Calculated properties

Crystal	Space group	Theory	Result
BaAg2Sn	R-3m	r2SCAN meta-GGA	first-neighbor distance r(Ag–Sn) 2.85 Å; first-neighbor distance r(Ba–Ag) 3.36 Å
orthorhombic Ga2RhCa	Pnma	r2SCAN meta-GGA	first-neighbor distance r(Rh–Ga) 2.53 Å; first-neighbor distance r(Ca–Rh) 2.88 Å
La2CuZnSi2	P-6m2	r2SCAN meta-GGA	first-neighbor distance r(Cu–Si) 2.42 Å; first-neighbor distance r(Zn–Si) 2.42 Å; first-neighbor distance r(La–Cu) 3.20 Å
PbCuIrO5	C2/c	r2SCAN meta-GGA	first-neighbor distance r(Cu–O) 1.88 Å; first-neighbor distance r(Ir–O) 1.88 Å; first-neighbor distance r(Pb–O) 2.35 Å
tetragonal InAg7Sr2	P-4m2	r2SCAN meta-GGA	Ag–Ag nearest-neighbor distance 2.71 Å; first-neighbor distance r(Ag–In) 2.82 Å; first-neighbor distance r(Sr–Ag) 3.35 Å
Al5O3N3	Pmm2	r2SCAN meta-GGA	first-neighbor distance r(Al–O) 1.69 Å; first-neighbor distance r(Al–N) 1.87 Å
triclinic RuRbHCl6	P-1	r2SCAN+rVV10	first-neighbor distance r(H–Cl) 1.56 Å; first-neighbor distance r(Ru–Cl) 2.30 Å; first-neighbor distance r(Rb–Cl) 3.42 Å
orthorhombic InPb2Na2Br7	Imm2	r2SCAN+rVV10	first-neighbor distance r(Na–Br) 2.94 Å; first-neighbor distance r(Pb–Br) 2.95 Å; first-neighbor distance r(In–Br) 3.29 Å
LiMgVO4	Cmcm	r2SCAN meta-GGA	first-neighbor distance r(V–O) 1.68 Å; first-neighbor distance r(Li–O) 1.93 Å; first-neighbor distance r(Mg–O) 2.07 Å
orthorhombic Ga4Zn4Sc3	Immm	r2SCAN meta-GGA	first-neighbor distance r(Zn–Ga) 2.42 Å; first-neighbor distance r(Sc–Ga) 2.93 Å; first-neighbor distance r(Sc–Zn) 2.95 Å
Er5Au2Bi	I4/mcm	r2SCAN meta-GGA	first-neighbor distance r(Er–Au) 2.96 Å; first-neighbor distance r(Er–Bi) 3.23 Å
ErCoGa5	P4/mmm	r2SCAN meta-GGA	first-neighbor distance r(Co–Ga) 2.44 Å; first-neighbor distance r(Er–Ga) 2.94 Å
orthorhombic Pd2Rh3Fe2	Cmmm	r2SCAN meta-GGA	first-neighbor distance r(Fe–Pd) 2.63 Å; first-neighbor distance r(Fe–Rh) 2.64 Å; Rh–Rh nearest-neighbor distance 2.69 Å
BiScS3	P21/m	r2SCAN+rVV10	first-neighbor distance r(Sc–S) 2.53 Å; first-neighbor distance r(Bi–S) 2.64 Å
monoclinic CoNiNa2F6	P21/c	r2SCAN+U	first-neighbor distance r(Ni–F) 2.01 Å; first-neighbor distance r(Co–F) 2.04 Å; first-neighbor distance r(Na–F) 2.26 Å
Sc6GaAs2S3	C2/m	r2SCAN meta-GGA	first-neighbor distance r(Sc–S) 2.65 Å; first-neighbor distance r(Sc–As) 2.67 Å; first-neighbor distance r(Sc–Ga) 2.67 Å